Computed values

Compound; Symmetry; Case; Theory; Result
orthorhombic Y2Se3 (001) surface; Fddd; terminated by YSe2 over Y2Se2; r2SCAN+rVV10; "outer atoms move out from slab middle (Se) 0.06 Å; outer atoms move out from slab middle (Y) -0.23 Å"
guanajuatite (Bi2Se3); -; (100)-oriented surface, terminated by Se over Bi; r2SCAN+rVV10; outer atoms move out from slab middle (Se) 0.12 Å
C49 TiSi2 (010) surface; -; terminated by Si over Ti; r2SCAN; outer atoms move out from slab middle (Si) -0.13 Å
rock-salt ZrC (110) surface; -; terminated by ZrC over ZrC; r2SCAN; "outer atoms move out from slab middle (C) -0.10 Å; outer atoms move out from slab middle (Zr) -0.14 Å"